DFT results

Task: estimate the r²SCAN+rVV10 result for Au5SbS4 [Cmc21].
Answer: volume per atom 21.7 Å^3/atom

Task: estimate the r²SCAN+rVV10 result for N-niobium pentoxide.
Answer: total magnetic moment per atom 0.00 μ_B/atom

Task: estimate the r2SCAN meta-GGA result for orthorhombic Ta5Co [Cmmm, no. 65].
Answer: unscreened plasma frequency 5.49 eV, root-mean-square Fermi velocity 4.60 ×10⁵ m/s, ρ0 × λ 8.29 ×10⁻¹⁶ Ω m², minimum plasma frequency 4.83 eV, max. plasma freq. 6.44 eV and electrical resistivity times electron mean free path (ρ·λ) for transport along the best axis 6.09 ×10⁻¹⁶ Ω m²

Q: What does r2SCAN meta-GGA give for trigonal RaHfTeO6 [P-31c, no. 163]?
A: The mean atoms-in-molecules (AIM) charge on Ra is 1.75 e, the mean atoms-in-molecules (AIM) charge on Hf is 2.71 e, the mean atoms-in-molecules (AIM) charge on Te is 3.42 e and the mean atoms-in-molecules (AIM) charge on O is -1.31 e.

Q: What does r²SCAN+U give for MnPO4 [Pnma]?
A: The first moment of the normalized manganese partial phonon density of states is 266 cm⁻¹, the first moment of the normalized phosphorus partial phonon density of states is 632 cm⁻¹ and the first moment of the normalized oxygen partial phonon density of states is 519 cm⁻¹.

Q: What does r²SCAN + spin-orbit coupling give for spinel mercury indium sulfide (remark: The undoped crystal's own electrons and holes change the coefficient by 10 μV/K or more up to 10¹⁹ per cm³ at 900 K, and the second set's often at heavier doping and lower temperature too. Those values hang on the gap, and on giving electrons and holes the same relaxation time. r2SCAN usually makes a gap too narrow. HSE06 gives these bands a gap of 1.42 eV)?
A: The S (undoped, 600 K) is -601 μV/K and the S (undoped, 900 K) is -391 μV/K.

Q: What does r²SCAN+U+rVV10 give for orthorhombic (NH4)2VOF4 [Pna2_1, no. 33]?
A: The C11 is 50.6 GPa, the C12 is 29.1 GPa, the C13 is 20.0 GPa, the C22 is 63.6 GPa, the C23 is 28.7 GPa and the C33 is 67.6 GPa.

Q: What does DFT (PBEsol) give for Pt2MgGa [P4/mmm]?
A: The DOS within ~0.2 eV of EF is 0.272 states/eV per atom, the average Fermi velocity is 7.887 10⁵ m/s, the VRH shear modulus G is 58.46 GPa, the isotropic Young's modulus in the Voigt–Reuss–Hill (VRH) scheme is 156.2 GPa, the C11 is 236.3 GPa and the C12 is 91.41 GPa.

Q: What does r2SCAN meta-GGA give for cubic MgNi4Ag [F-43m, no. 216]?
A: The nickel 3d occupation number per atom is 8.9, the occupied Ni 3d band center relative to the Fermi level is -1.79 eV, the silver 4d occupation number per atom is 9.8 and the occupied Ag 4d band center relative to the Fermi level is -5.01 eV.

Task: estimate the r2SCAN meta-GGA result for orthorhombic CuAuS [Cmcm, no. 63].
Answer: mean onsite force constant of the copper atoms 88 N/m, mean onsite force constant of the gold atoms 137 N/m and mean onsite force constant of the sulfur atoms 199 N/m

Task: estimate the DD-RSH-CAM result for K_Ba in hexagonal BaZn(CO3)F2 [P6_3/m, no. 176] (remark: further charges may be stable).
Answer: (0/−) defect level above the top of the valence band 2.11 eV and (0/−) defect level below the bottom of the conduction band 7.77 eV

Q: What does r2SCAN meta-GGA give for Ca3Al4Ga2 [P-62m] (remark: doubtful)?
A: The DOS within ~0.2 eV of EF is 0.328 states/eV per atom.

Task: estimate the HSE06 hybrid DFT result for monoclinic InNb3O9 [P2_1, no. 4].
Answer: theoretical smallest direct gap 4.38 eV and theoretical SOC-corrected band gap 4.25 eV

Task: estimate the r2SCAN meta-GGA result for tetragonal MnGaAl2As4 [I-42m, no. 121].
Answer: theoretical band gap 0.00 eV

Task: estimate the HSE06 hybrid DFT result for rhombohedral Li3Zr4Ni4In3Pb [R3m, no. 160].
Answer: theoretical smallest direct gap 0.72 eV, calculated density 7.87 g/cm^3 and formation energy ΔEcp relative to the most competing phases 20 meV/atom

Q: What does r²SCAN with HSE06 band edges give for N on O's site in DyOF [R-3m] (remark: further charges may be stable)?
A: The FWHM at room temperature of the luminescence from electron capture by a centre of charge 0 is 0.66 eV.